Formula, Symmetry, Case, Functional, Remark, Result
Pd7Se4, P21212, -, r²SCAN, -, "plasma frequency anisotropy ωp,mid/ωp,max along the principal axes 0.81; planar-surface αs 42 %; visible light transmittance of a film 10 nm thick 31 %; −Re(ε)/Im(ε) at a wavelength of 633 nm 0.27; reflectivity at 633 nm 56 %; difference in %R between polarizations (λ = 633 nm) 6 points"
CdYCsSe₃, Cmcm, cadmium-on-yttrium antisite defect (Cd_Y), r2SCAN+rVV10 with HSE06 band edges, -, (-1/0) level relative to the valence band maximum 0.81 eV; (-1/0) level's depth below the conduction band minimum 2.33 eV
Cr₅Mo₃, Cmmm, -, r²SCAN, -, "Drude plasma energy ħΩ_p 3.51 eV; vF,rms 5.60 ×10⁵ m/s; product of electrical resistivity ρ and carrier mean free path λ 23.4 ×10⁻¹⁶ Ω m²; lowest plasma frequency ωp 2.08 eV; maximum plasma energy ħω_p 4.14 eV; product of bulk resistivity and mean free path (ρ0λ) along the optimal axis 16.9 ×10⁻¹⁶ Ω m²"
amorphous SnZnInOx (Sn:Zn:In = 56:25:19), -, -, r2SCAN with HSE06's shift, a learned potential made the glass, refractive index at 633 nm 2.097
Ca2MnNi3As4, C222, "La substituting for Ca, 1 in 6", LDA, -, electronic density of states near the Fermi level (within about 0.4 eV) 0.476 states/eV per atom; spin polarization around the Fermi energy 0.69 %; total spin moment per cell 11.08 μ_B; largest on-site spin moment 3.740 μ_B
paramontroseite VO₂, -, at 600 K, r2SCAN+U, -, median MFP of heat-carrying phonons 15 nm; median group speed of heat-conducting phonon modes 3.6 km s⁻¹; median τph (heat carriers) 3.3 ps
Mn₂DyO₆, P3̄1m, -, HSE, not the ground state; doubtful: the cell isn't fully relaxed, calculated energy gap 1.29 eV
PuCe₅N₆, C2/m, -, r²SCAN, -, absolute local spin moment on Ce including SOC 0.53 μ_B; absolute local spin moment on Pu including SOC 3.95 μ_B